Compound; Symmetry; Functional; Spin-wave bandwidth [meV]
Y₂MnPt₃Si₄; P-4m2, No. 115; DFT-r2SCAN; 109